DFT results

Q: What does SevenNet-0 (machine-learned potential) give for ordered Mg₀.₂₅Cd₀.₇₅O [Cmmm, No. 65] (P2/m atomic arrangement)?
A: The total energy with respect to the Cmmm-ordered phase is 0.000 meV atom⁻¹.